First-principles data

r2SCAN predicts that lithium dysprosium tetraphosphate in C2/c has a mean on site force constant (Li) of 67 N/m, a mean on site force constant (Dy) of 215 N/m, a mean on site force constant (P) of 1046 N/m and a mean on site force constant (O) of 396 N/m. r2SCAN gives BaGdF5 in C2/c a mean on site force constant (Ba) of 108 N/m, a mean on site force constant (Gd) of 262 N/m and a mean on site force constant (F) of 84 N/m. r2SCAN gives AgCoS2 in P6_3/mmc a mean on site force constant (Ag) of 79 N/m, a mean on site force constant (Co) of 286 N/m and a mean on site force constant (S) of 200 N/m.